Q: What does rev-vdW-DF2 give for SnZrTe4 [Cmc21, #36]?
A: The volume of the unit cell is 758.9 Å³ and the number of atoms in the cell is 24.

Task: estimate the DFT-r2SCAN result for RuSc3C4 [Immm, #71].
Answer: volume of the unit cell 184.0 Å³, number of atoms in the cell 16 and volume per atom 11.50 Å³

Task: estimate the DFT-PBEsol result for ZnLiCa2Ba2 [Amm2, #38].
Answer: volume of the unit cell (12 atoms) 454.3 Å³

Q: What does revPBE+D3 give for GdN [Fm-3m]?
A: The volume of the unit cell (8 atoms) is 119.5 Å³ and the volume per atom is 14.94 Å³.